Simulation summary

Calculations on Fe2CaPAs [I4mm, #107] with GGA-PBEsol yield a cell volume V (Z = 2) of 148.3 Å³.
With r²SCAN, we obtain for PbSr2Ba2GeS8 [Pm, #6] a cell volume V (14 atoms) of 394.4 Å³.
Calculations on Cu6Au2Ge [P2/m] with r²SCAN yield a volume of the conventional unit cell (Z = 1) of 122.9 Å³.
With TM, we obtain for PbHf2Ca3O9 [P-3m1, #164] a volume of the unit cell of 211.1 Å³ and a number of formula units Z of 1.